DFT results

compound; space group; system; method; result
TaCrIr2; P4/mmm, no. 123; -; r²SCAN; "d ln μ/d ln V of the magnetic moment μ 1.06; modulus of hydrostatic compression 269 GPa"
RbNaCaH4; I4mm; -; PET-MAD-S 1.6 (machine-learned potential); V/N 19.0 A^3/atom
Sr2CdUO6; P21/c, no. 14; -; r²SCAN; V/N 15.0 A^3/atom
B20 PtAl; -; at a temperature of 600 K; r²SCAN; "phonon frequency below which 50% of the heat is carried 63 1/cm; phonon frequency below which 90% of the heat is carried 103 1/cm"